Calculations on orthorhombic Zn₂GaO₂N [Cmc2₁] with r²SCAN yield an energy above hull of 18 meV/atom, a cohesive energy of 4.01 eV/atom and a density of 5.83 g/cm³. With r2SCAN+rVV10, we obtain for triclinic C₂₆H₂₆Cd₂N₄O₁₀ [P-1] an energy above hull of 151 meV/atom, a cohesive energy of 4.97 eV/atom and a density of 1.99 g/cm³. Calculations on cubic Li₆NiBr₈ [Fm-3m] with r2SCAN+U yield an energy above hull of 8 meV/atom and a density of 3.79 g/cm³. Calculations on NaMnF4 [P21/c] with r2SCAN+U yield an energy above hull of 0.0 meV/atom and a density of 3.32 g/cm³. With r²SCAN, we obtain for monoclinic La₂MoN₄ [P2₁/c] an energy above hull of 0.0 meV/atom, a cohesive energy of 6.03 eV/atom and a density of 6.34 g/cm³. With r²SCAN, we obtain for triclinic CsCu(SO₄)₂ [P-1] an energy above hull of 30 meV/atom, a cohesive energy of 4.18 eV/atom and a density of 3.56 g/cm³. Calculations on monoclinic LiNpBr₅ [C2/c] with r2SCAN+U yield an energy above hull of 40 meV/atom and a density of 4.21 g/cm³. With r2SCAN+rVV10, we obtain for monoclinic K₃Sm₂DyS₆ [C2/m] (remark: 4f levels left out) an energy above hull of 1 meV/atom and a density of 4.08 g/cm³. With r2SCAN+rVV10, we obtain for monoclinic LiTlY₂Cl₈ [P2/m] an energy above hull of 84 meV/atom, a cohesive energy of 4.23 eV/atom, a density of 3.33 g/cm³ and a formation energy with spin-orbit coupling of -2.283 eV/atom. With r²SCAN, we obtain for triclinic V₄O₅(AsO₄)₂ [P1] an energy above hull of 24 meV/atom, a cohesive energy of 5.36 eV/atom and a density of 4.46 g/cm³. Calculations on tetragonal Na₂CaP₄O₁₂ [P4/nbm] with r²SCAN yield an energy above hull of 0.0 meV/atom, a cohesive energy of 5.30 eV/atom and a density of 2.90 g/cm³. With r2SCAN+rVV10, we obtain for monoclinic RbPuCl₅ [C2/c] an energy above hull of 56 meV/atom, a cohesive energy of 3.77 eV/atom, a density of 3.97 g/cm³ and a formation energy with spin-orbit coupling of -2.204 eV/atom.